monoclinic Cs4MgBi2 [P2_1/c, no. 14] was studied in r2SCAN, quasi-harmonic to first order, at constant pressure, with the electrons' part, if any, where its heat capacity at constant pressure at room temperature (r2SCAN) equals 178.5 J/(mol K). Mn2AlB2 MAB phase (biaxial ε_∥ = -1.2%, (100) plane) was studied in PBEsol+DMFT, where its γ_el equals 14.470 mJ/(mol K²). monoclinic Y4PNSe2 [P2/m, no. 10] was studied in r²SCAN, where its energy above the convex hull equals 88 meV per atom, its crystal binding energy relative to isolated atoms equals 5.65 eV/atom, its total density of states (TDOS) at E_F equals 0.30 per eV per atom, its band value of the electronic specific heat coefficient equals 5.76 mJ/(mol K²) and its crystallographic density D_x equals 5.45 g/cm3. Within r²SCAN, monoclinic Pr2AuP2O [C2/m, no. 12] (remark: 4f levels left out) is found to have an energy above the convex hull of 0.0 meV per atom, a total density of states (TDOS) at E_F of 0.07 per eV per atom, a band value of the electronic specific heat coefficient of 0.96 mJ/(mol K²), a crystallographic density D_x of 7.47 g/cm3 and a ΔH_f (incl. SOC) of -1.839 eV/atom. Within r2SCAN+rVV10, amorphous (SiO2)0.667(K2O)0.193(Na2O)0.14 (remark: a learned potential made the glass) is found to have a phonon entropy at room temperature of 2.41 k_B per atom and a zero-point energy of 82.2 meV per atom. Within PBEsol+DMFT, rhombohedral Zr4Ir2Co [R-3m, no. 166] ((0001) plane strained biaxially by +2%, remaining dimensions unchanged) is found to have a γ_el of 27.202 mJ/(mol K²). Within r²SCAN, orthorhombic Zr3BTe [Cmcm, no. 63] is found to have an energy above the convex hull of 0.0 meV per atom, a crystal binding energy relative to isolated atoms of 5.91 eV/atom, a total density of states (TDOS) at E_F of 0.39 per eV per atom, a band value of the electronic specific heat coefficient of 4.60 mJ/(mol K²), a crystallographic density D_x of 7.00 g/cm3 and a ΔH_f (incl. SOC) of -0.802 eV/atom. orthorhombic FeNiZn4CdAg [Pmmm, no. 47] (superlattice with 1/1 periodicity) was studied in PBEsol+DMFT, where its γ_el equals 55.176 mJ/(mol K²). Within r²SCAN, B20 FeGe [P2_13, no. 198] is found to have a heat capacity per unit mass at room temperature of 0.381 J/(g K) and an electronic heat capacity of 0.6 J/(mol K). Within r²SCAN, ScNi2Ge2Si [I4/mmm] is found to have an energy above the convex hull of 45 meV per atom, a crystal binding energy relative to isolated atoms of 4.86 eV/atom, a total density of states (TDOS) at E_F of 0.46 per eV per atom, a band value of the electronic specific heat coefficient of 6.54 mJ/(mol K²) and a crystallographic density D_x of 6.19 g/cm3. rhombohedral Ba3Pd2 [R-3, no. 148] was studied in r²SCAN, where its energy above the convex hull equals 6 meV per atom, its crystal binding energy relative to isolated atoms equals 3.36 eV/atom, its total density of states (TDOS) at E_F equals 0.58 per eV per atom, its band value of the electronic specific heat coefficient equals 6.80 mJ/(mol K²) and its crystallographic density D_x equals 5.81 g/cm3. Within r²SCAN, tetragonal WNi6Zn [P4/mmm, no. 123] is found to have an energy above the convex hull of 0.0 meV per atom, a crystal binding energy relative to isolated atoms of 4.80 eV/atom, a total density of states (TDOS) at E_F of 0.14 per eV per atom, a band value of the electronic specific heat coefficient of 2.72 mJ/(mol K²), a crystallographic density D_x of 11.08 g/cm3 and a ΔH_f (incl. SOC) of -0.123 eV/atom. Within PBEsol+DMFT, wilkmanite (Ni3Se4) [C2/m, no. 12] is found to have a γ_el of 10.591 mJ/(mol K²). orthorhombic NbV2MoTe8 [Pmm2, no. 25] was studied in r2SCAN+rVV10, where its energy above the convex hull equals 76 meV per atom, its crystal binding energy relative to isolated atoms equals 3.97 eV/atom, its total density of states (TDOS) at E_F equals 0.29 per eV per atom, its band value of the electronic specific heat coefficient equals 8.3 mJ/(mol K²), its crystallographic density D_x equals 6.92 g/cm3 and its ΔH_f (incl. SOC) equals -0.406 eV/atom. Within r²SCAN, high-pressure δ-V2O5 is found to have a phonon entropy S_ph(50 K) of 3.5 J/(mol K), a phonon entropy S_ph(100 K) of 18.2 J/(mol K), a phonon entropy S_ph(200 K) of 63.7 J/(mol K), a phonon entropy S_ph(298 K) of 107.1 J/(mol K), a phonon entropy S_ph(600 K) of 206.5 J/(mol K) and a phonon entropy S_ph(1000 K) of 289.8 J/(mol K). In the lab, V2O5 (Pmmn) shows a standard entropy of 131 J/(mol K) (298 K). Within PBEsol, harmonic, at constant volume, orthorhombic LaTh3N4 [Cmmm, no. 65] (element: Th) is found to have a PBEsol harmonic phonon heat capacity C_V at 298 K of 178.4 J/(mol K).